Crystal  Symmetry  Theory  Highest phonon frequency ω_max [cm-1]  Highest zone-center longitudinal optical phonon frequency [cm-1]  Phonon band centre [cm-1]  Θ_D from the first moment of the phonon DOS [K]  Maximum phonon gap [cm-1]  Zero-point vibrational energy [meV atom⁻¹]
Ge2O7V2  C2/c, No. 15  r2SCAN+U  947  946  410  787  105  76.3